Simulation summary

tetragonal Bi2OS2(001) with a tetragonal TaRu(101) overlayer / r2SCAN+rVV10 with HSE06 band edges (remark: this method failed a lab check: a barrier's change between two metals on one substrate) / p-type SBH: 1.40 eV